Simulation summary

r2SCAN predicts that tetragonal Ti₃Si₂ in P4/mbm (remark: metallic, and in good metals electrons carry most of the heat) has a Wiedemann–Franz estimate of κ_e at T = 300 K of 23 W/(m K), a K/μ of 1.37, a longitudinal sound velocity of 8.30 km s⁻¹, a transverse acoustic velocity of 5.05 km s⁻¹, an average acoustic velocity of 5.58 km s⁻¹, a Debye characteristic temperature of 672 K and a κ_min of 1.7 W/(m K).
r2SCAN+D3(BJ) gives tetragonal O (oxygen) in P4₂/mnm a frequency of the lowest Γ-point optical mode (negative values denote imaginary frequencies) of -38.78 cm-1.
HSE06 predicts that monoclinic NaO₂Cl (100) in C2/c (11.6 Å film) has a calculated smallest valence-to-conduction band gap at the same k-point of 4.622 eV.
HSE06 gives W on Ta's site in wolframite-type GaTaO4 in P2/c a (-2/-3) triple acceptor level above the valence band of 5.01 eV and a (-2/-3) triple acceptor level below the conduction band of 0.17 eV.